First-principles data

Crystal  Space group  Theory  Result
Be2SnGeP4  I-4  r2SCAN  total spin moment 0.00 μB per formula unit
BeB2CN4  Cm  rev-vdW-DF2  net moment 0.00 μB per formula unit